DFT results

| Crystal | Space group | System | Method | Remark | Result |
|---|---|---|---|---|---|
| Ba₂Zn₃Ga₄Sn | P4̄m2, #115 | - | DFT-r2SCAN | - | imaginary part of the interband dielectric function at 0.5 eV 72; imaginary part of the interband dielectric function at 0.75 eV 34; imaginary part of the interband dielectric function at 1 eV 20; imaginary part of the interband dielectric function at 1.25 eV 18; imaginary part of the interband dielectric function at 1.5 eV 19; imaginary part of the interband dielectric function at 2 eV 24 |
| CuNiSe₂ | Pc, #7 | - | DFT-r2SCAN | - | Cu 3d orbital occupancy per atom 9.6; occupied Cu 3d band center relative to the Fermi level -2.86 eV; Ni 3d orbital occupancy per atom 8.7; occupied Ni 3d band center relative to the Fermi level -2.14 eV; Se 4p orbital occupancy per atom 4.6; occupied Se 4p band center relative to the Fermi level -4.16 eV |
| Ba₃Bi₄O₁₂ | Im3̄m, #229 | - | DFT-r2SCAN | - | rms Fermi velocity 8.93 10⁵ m/s; plasma frequency along the a axis 3.16 eV; plasma frequency ω_p along b 3.16 eV; plasma frequency ω_p along c 3.16 eV |
| HfNiBC | P4/nmm, #129 | - | DFT-r2SCAN | - | average partial charge on hafnium by Bader partitioning 2.08 e; average partial charge on nickel by Bader partitioning -0.17 e; average partial charge on boron by Bader partitioning 0.41 e; average partial charge on carbon by Bader partitioning -2.32 e |
| Sr₃OsO₆ | P1̄, #2 | - | DFT-r2SCAN | - | ρλ product along the least favorable axis 324 ×10⁻¹⁶ Ω m² |
| Cs2Ag2HfTe4 | C222 | - | r²SCAN+rVV10 shifted to the HSE06 gap | - | calculated absorption onset relative to the band gap 0.60 eV; threshold energy for direct absorption of 10 per micrometer 3.00 eV; direct absorption coefficient at 589 nm 0.00 per μm; η_max of an ideal 0.5 μm thick solar cell (direct transitions only) 7.2 % |
| Cd4SeTe3 | R3m | - | PBEsol+U | - | calculated bandgap 0.27 eV |
| W₁₇O₄₇ | P2/m, #10 | - | DFT-HSE06 | - | calculated bandgap 0.00 eV |
| Ca₈Mg₂Ni | C2/m, #12 | - | DFT-r2SCAN | - | first-neighbor distance r(Ca–Ni) 2.77 Å; shortest Ca–Ca bond length 3.35 Å; first-neighbor distance r(Ca–Mg) 3.39 Å |
| Cd₃Zn₂Sn | P4/mmm, #123 | - | DFT-HSE06 | - | calculated bandgap 0.00 eV |
| Pm-3m NbO(100) on P63/mmc RhTe(10-10) | - | - | r²SCAN+rVV10 | - | work of separation 2.66 J m-2; minimum distance across the interface d_min 2.65 Å; V_CPD -1.71 eV |
| CaMg2RuH8 | P-3m1 | - | DFT-HSE06 | - | calculated bandgap 3.67 eV |
| TlBaPuCl6 | P-31c | - | r²SCAN+rVV10 | - | formation energy from the elements -2.30 eV per atom |
| Ca5Al2Ge2N8 | Pbcn | - | DFT-r2SCAN | - | average partial charge on calcium by Bader partitioning 1.49 e; average partial charge on aluminum by Bader partitioning 2.46 e; average partial charge on germanium by Bader partitioning 1.91 e; average partial charge on nitrogen by Bader partitioning -2.03 e |
| half-Heusler ZrNiSn | - | - | vdW-DF-cx | - | bulk modulus B_0 133 GPa |
| Cs₃Mn₂Se₄ | C2/c, #15 | - | DFT-r2SCAN | - | magnetic moment per atom 0.00 Bohr magnetons per atom |
| InCrTeO₆ | P3̄1c, #163 | temperature: 300 K | r²SCAN+U | - | median mean free path of heat-carrying phonons 85 nm; median group speed of heat-conducting phonon modes 3.4 km s⁻¹; median lifetime of the phonons responsible for heat conduction 24 ps |
| YSc₂In₃N₆ | Pmm2, #25 | V(In)⁰ (site 3 of 3), simulation box of 24 atoms | PBEsol+SOC | doubtful | net spin magnetisation per cell 0.144 μB; max. atomic spin moment m_s 0.023 μB |
| Y₂CoNiB₂N₂ | P4̄m2, #115 | Cd(Co), sublattice concentration 1/4 | DFT (LDA) | doubtful: it includes the strain energy of another functional's geometry | substitutional energy 2.83 eV |
| MgCoRuP₂ | I4̄m2, #119 | - | DFT-r2SCAN | - | imaginary part of the interband dielectric function at 0.5 eV 12; imaginary part of the interband dielectric function at 0.75 eV 22; imaginary part of the interband dielectric function at 1 eV 32; imaginary part of the interband dielectric function at 1.25 eV 23; imaginary part of the interband dielectric function at 1.5 eV 15; imaginary part of the interband dielectric function at 2 eV 29 |
| CsCaCo₂Cl₈ | P1̄, #2 | - | r²SCAN+U+rVV10 | - | Cs 5p orbital occupancy per atom 6.0; centre of gravity of the occupied Cs 5p states with respect to the top of the valence band -6.20 eV; Co 3d orbital occupancy per atom 7.1; centre of gravity of the occupied Co 3d states with respect to the top of the valence band -3.56 eV; Cl 3p orbital occupancy per atom 5.6; centre of gravity of the occupied Cl 3p states with respect to the top of the valence band -1.82 eV |
| tetragonal rutile SnO₂ | - | F(O)–V(Sn) | DFT-HSE06 | the host may rearrange around F_O–v_Sn(+1); F_O–v_Sn can rearrange into a lower defect | total spin moment for q = +1 2 μB |
| Mg₂Hg₂S₃Se | P3m1, #156 | - | DFT-HSE06 | - | calculated direct band gap 1.162 eV |
| TlBiSe₂ | R3̄m, #166 | - | r²SCAN+rVV10 | - | heat capacity per unit mass at constant volume and 298 K 0.172 J/(g K) |
| Sr₂ZnP₂ | Ibam, #72 | - | DFT-HSE06 | - | calculated minimum vertical gap between the valence and conduction bands 1.71 eV; calculated band gap in the presence of spin-orbit coupling 1.39 eV |
| Nb₄AuSnC₂ | P6̄m2, #187 | - | DFT-r2SCAN | - | bare plasma frequency ω_pl 3.69 eV; Fermi velocity v_F (rms) 4.17 ×10⁵ m/s; product of resistivity and mean free path 16.2 ×10⁻¹⁶ Ω m²; smallest principal plasma frequency 1.48 eV; largest principal value of ω_p 4.40 eV; ρλ product along the best axis 11.5 ×10⁻¹⁶ Ω m² |
| orthorhombic GeS | - | p-type transport | r²SCAN+SOC | - | (PF/τ)_max (300 K) 12 ×10¹⁰ W/(m K² s); (PF/τ)_max (600 K) 36 ×10¹⁰ W/(m K² s); (PF/τ)_max (900 K) 60 ×10¹⁰ W/(m K² s) |
| InNbF₈ | Amm2, #38 | - | PET-MAD-S 1.6+D3(BJ) (machine-learned potential) | - | lowest ω_opt(Γ) (< 0 if imaginary) 50.78 cm⁻¹ |
| InPaO3 | Pm-3m | (100) surface | DFT-r2SCAN | - | specific surface energy 0.56 J m-2 |
| C₁₂H₁₈Br₂ | P2₁/c, #14 | - | r²SCAN+rVV10 | - | first-neighbor distance r(C–H) 1.08 Å; shortest C–C bond length 1.50 Å; first-neighbor distance r(C–Br) 1.94 Å |
| Zr₄PtGa₃ | Pmm2, #25 | - | DFT-r2SCAN | - | Fermi-level density of states 0.60 per eV per atom |
| tetragonal RuO₂ (100)/hexagonal Ti₂InN (101̄0) interface, lattice match 2 | - | - | r²SCAN+rVV10 | - | work of separation 2.95 J m-2; minimum distance across the interface d_min 1.82 Å; V_CPD 1.88 eV |